First-principles data

compound, space group, theory, AMSET-calculated hole mobility μh at 600 K [cm2/V·s], "(S²σ)_max for hole doping (AMSET, T = 600 K) [μW/(cm K²)]", AMSET-predicted Seebeck coefficient α at nh = 10¹⁹ cm⁻³ and T = 600 K [μV/K], maximum p-type thermoelectric figure of merit at 600 K (assumed κL), AMSET hole mobility along the second-best axis at 600 K [cm2/V·s], intrinsic hole–polar-phonon scattering rate at 600 K [per ps]
Mg2HgSe3, Cc, "AMSET without the carriers' screening of phonons (r2SCAN's bands fitted to HSE06's, with spin-orbit coupling)", 3, 4.8, 467, 0.25, 3, 390.8